Simulation summary

Crystal & Space group & Method & r2SCAN superconducting transition temperature from isotropic Eliashberg theory [K] \\
\hline
TiAlB4 & P6/mmm & isotropic Eliashberg theory in r2SCAN & 0.0 \\